{"compound": "Be2GaAlSbAsTe2", "space_group": "P21", "method": "r2SCAN+rVV10", "cell volume V [Å³]": 384.0, "number of atoms in the cell": 16, "volume per atom [Å³]": 24.00}
{"compound": "Zr2Zn3Al", "space_group": "Fmmm", "method": "r²SCAN", "conventional cell volume (Z = 8) [Å³]": 828.0}
{"compound": "WRu2Zn", "space_group": "Fm-3m", "method": "r²SCAN", "cell volume V [Å³]": 224.5, "number of atoms in the cell": 16}
{"compound": "In4GaAsSb4", "space_group": "R-3m", "method": "PET-OMAD-S (machine-learned potential)", "volume of the conventional unit cell (hexagonal axes) [Å³]": 766.4, "number of formula units Z": 3}
{"compound": "CsKAs3", "space_group": "Fmmm", "method": "HSE06", "unit cell volume [Å³]": 1483, "number of formula units Z": 8, "volume per atom [Å³]": 37.07}
{"compound": "YScAl4N6", "space_group": "Cm", "method": "PBE", "volume of the unit cell [Å³]": 245.1, "number of atoms in the cell": 24}
{"compound": "ordered Zr0.5Ti0.5Si", "space_group": "Pmn21", "method": "PET-OMAD-S (machine-learned potential)", "unit cell volume [Å³]": 127.2, "number of atoms in the cell": 8}
{"compound": "Li3NiMn2F12", "space_group": "I41md", "method": "r2SCAN+U", "unit cell volume (Z = 4) [Å³]": 767.5, "volume per atom [Å³]": 10.66}
{"compound": "SrAgTeI", "space_group": "P4/nmm", "method": "r²SCAN", "cell volume V (8 atoms) [Å³]": 260.2}
{"compound": "BaTeF6", "space_group": "C2/m", "method": "PBEsol", "cell volume V [Å³]": 399.3, "number of formula units Z": 2, "volume per atom [Å³]": 24.95}
{"compound": "CaCo4O5", "space_group": "Cmc21", "method": "r2SCAN+U", "conventional cell volume (40 atoms) [Å³]": 513.6, "volume per atom [Å³]": 12.84}
{"compound": "CsHO", "space_group": "Cmc21", "method": "r2SCAN+rVV10", "conventional cell volume [Å³]": 213.9, "number of atoms in the cell": 12}
{"compound": "Sr2MgCdAl8", "space_group": "Immm", "method": "PBEsol", "cell volume [Å³]": 525.3, "number of formula units Z": 2}
{"compound": "In2Sb7", "space_group": "P-31m", "method": "MACE-MPA-0 (machine-learned potential)", "unit cell volume [Å³]": 263.0, "number of formula units Z": 1, "volume per atom [Å³]": 29.22}
{"compound": "RhSn4", "space_group": "I41/amd", "method": "PBE", "cell volume [Å³]": 505.2, "number of atoms in the cell": 20}
{"compound": "CaCo2Cu2", "space_group": "I4/mmm", "method": "r²SCAN", "conventional cell volume [Å³]": 156.0, "number of formula units Z": 2}